Hf4Ta2Nb2Si3Ge (space group C2) was studied in DFT (PBEsol) (remark: doubtful: it relaxed to a cell whose proportions differ from the given one's by over 8%), where its volume equals 17.5 Å³/atom.